Calculated properties

Task: estimate the r2SCAN result for ZnRh2 (Immm).
Answer: density ρ 10.97 g/cm^3, ΔE vs. competing phases 105 meV/atom, cohesive energy 4.28 eV/atom and N(EF) 0.99 per eV per atom